VSi4C5 in Imm2
functional: MACE-MPA-0 (machine-learned potential)
unit cell volume (20 atoms): 216.4 Å³

monoclinic B6P5As in Cm, #8
functional: PET-MAD-S 1.6 (machine-learned potential)
unit cell volume (24 atoms): 288.0 Å³
volume per atom: 12.00 Å³

Pt5In2S6 in P21/c
functional: r2SCAN meta-GGA
unit cell volume: 537.4 Å³
number of atoms in the cell: 26
volume per atom: 20.67 Å³

Y4Rh3Si in Pmm2
functional: r2SCAN meta-GGA
unit cell volume: 172.3 Å³
number of formula units Z: 1
volume per atom: 21.54 Å³

hexagonal TiC in P63/mmc, #194
functional: GFN1-xTB (tight binding)
unit cell volume: 46.31 Å³
number of formula units Z: 2

hexagonal Zr4AlC2Sb in P-6m2, #187
functional: r2SCAN meta-GGA
unit cell volume (8 atoms): 141.5 Å³

hexagonal LuMgIn in P-62m, #189
functional: r2SCAN meta-GGA
unit cell volume: 217.3 Å³
number of formula units Z: 3

Ca3S2Te in P-3m1
functional: DFT (PBEsol)
unit cell volume: 150.2 Å³
number of formula units Z: 1

triclinic AgPd(IO3)3 in P-1, #2
functional: LAK
unit cell volume (28 atoms): 460.0 Å³

tetragonal Ag2HgSiO4 in I-42m, #121
functional: N12
unit cell volume (Z = 2): 230.1 Å³

monoclinic CaTbFeCoSi4 in P21/m, #11
functional: r2SCAN meta-GGA
unit cell volume: 263.7 Å³
number of formula units Z: 2

SrAs3 in C2/m
functional: r2SCAN meta-GGA
unit cell volume: 408.2 Å³
number of atoms in the cell: 16

monoclinic InGaN2 in Cm, #8
functional: DFT (PBEsol)
unit cell volume: 213.2 Å³
number of formula units Z: 4
volume per atom: 13.33 Å³

Cd5SeTe4 in I-4
functional: DFT (PBEsol)
unit cell volume: 651.9 Å³
number of atoms in the cell: 20
volume per atom: 32.59 Å³

Ca2Ag3Sn in R-3m
functional: DFT (PBEsol)
unit cell volume (hexagonal axes): 398.5 Å³
number of formula units Z: 3

orthorhombic SrInCuS3 in Cmcm, #63
functional: PET-OMAD-S (machine-learned potential)
unit cell volume (Z = 4): 483.9 Å³
volume per atom: 20.16 Å³

orthorhombic Ga2Al2As3Bi in Cmm2, #35
functional: GFN1-xTB (tight binding)
unit cell volume (16 atoms): 419.1 Å³

tetragonal TiTaAl2 in P4/mmm, #123
functional: r2SCAN meta-GGA
unit cell volume: 64.80 Å³
number of atoms in the cell: 4

rhombohedral SnGeSeTe in R3m, #160
functional: r2SCAN meta-GGA
unit cell volume (hexagonal axes): 337.8 Å³
number of formula units Z: 3
volume per atom: 28.15 Å³

InAl2BP4 in P3m1
functional: TM
unit cell volume (Z = 1): 153.7 Å³
volume per atom: 19.21 Å³

tetragonal LiNi2P2 in I4/mmm, #139
functional: SG4
unit cell volume: 125.9 Å³
number of formula units Z: 2
volume per atom: 12.59 Å³

GeC3 in P-4m2
functional: r2SCAN meta-GGA
unit cell volume (Z = 1): 34.43 Å³
volume per atom: 8.607 Å³

tetragonal BeCd2STe2 in I-4m2, #119
functional: DFT (PBEsol)
unit cell volume (Z = 2): 321.0 Å³

monoclinic CuGaSeS in Cc, #9
functional: PBEsol+U
unit cell volume: 317.3 Å³
number of formula units Z: 4